When RbCuBr2F (P21/m) is calculated with r2SCAN+U+rVV10, the calculated minimum direct energy gap is 1.13 eV. We ran HSE06 on C₁₄H₈Cl₂O₂ (P2/c) and found that its calculated minimum direct energy gap is 3.53 eV and its calculated energy gap including spin-orbit interaction is 3.53 eV. We ran HSE06 on InSiTe₃ (P3̄1m) and found that its calculated minimum direct energy gap is 1.26 eV, its calculated energy gap including spin-orbit interaction is 0.81 eV and its calculated lowest direct bandgap including spin-orbit interaction is 1.19 eV. When H₅O₉AgS₂ (P2₁/c) is calculated with HSE06, the calculated minimum direct energy gap is 5.63 eV and the calculated energy gap including spin-orbit interaction is 5.52 eV. When Am₂O₂Se (P3̄m1) is calculated with HSE06, the calculated minimum direct energy gap is 1.24 eV. When Zn₃Hg₃Cs₄Ge₂Se₁₂ (C2/c) is calculated with HSE06, the calculated minimum direct energy gap is 1.89 eV. When Cr₄InNaS₈ (F4̄3m) is calculated with HSE06, the calculated minimum direct energy gap is 1.90 eV. We ran HSE06 on PaCrCd₄O₈ (R3m) and found that its calculated minimum direct energy gap is 2.29 eV and its calculated energy gap including spin-orbit interaction is 2.27 eV.